AlW (space group P4/mmm); EAM (force field) (remark: doubtful: it relaxed to a cell whose proportions differ from the given one's by over 8%); cell volume (2 atoms): 34.78 Å³; volume per atom: 17.39 Å³
Ga2AgLiS4 (space group I-4); HSE06; cell volume (16 atoms): 334.2 Å³
Ba2BiBr (space group R-3m); PBEsol; cell volume (hexagonal axes): 494.7 Å³; number of atoms in the cell: 12
Cu2ScInO2Te2 (space group P4mm); r2SCAN; cell volume (Z = 1): 142.3 Å³; volume per atom: 17.79 Å³
α-CsHF2 (space group I4/mcm); PET-MAD-S 1.6 (machine-learned potential); cell volume (Z = 4): 289.8 Å³
Ag3K3Sb2 (space group R-3m); HSE06; cell volume (hexagonal axes, Z = 3): 770.1 Å³
Na2SiO3 (space group Cmc21); r2SCAN; cell volume: 304.1 Å³; number of atoms in the cell: 24
VAl2O5 (space group Cmcm); r2SCAN+U; cell volume (32 atoms): 321.3 Å³; volume per atom: 10.04 Å³
Y5Pa2O12 (space group C2/m); r2SCAN; cell volume (38 atoms): 568.1 Å³; volume per atom: 14.95 Å³
Hf3N4 (space group Fd-3m); PET-MAD-S 1.6 (machine-learned potential); cell volume: 732.6 Å³; number of formula units Z: 8; volume per atom: 13.08 Å³
HfSrSb2Se2 (space group P4mm); r2SCAN; cell volume: 154.9 Å³; number of atoms in the cell: 6
NaMgHCl2 (space group P2/m); PBEsol; cell volume (Z = 1): 89.73 Å³; volume per atom: 17.95 Å³